Calculated properties

Formula  Symmetry  Method  Result
rhombohedral antimony  R$\bar{3}$m, #166  r²SCAN  cell volume V (hexagonal axes, 6 atoms) 189.7 Å³
Ta$_{3}$Nb$_{2}$O$_{11}$BrF  P1, #1  r2SCAN+D4  conventional cell volume 571.0 Å³; number of formula units Z 2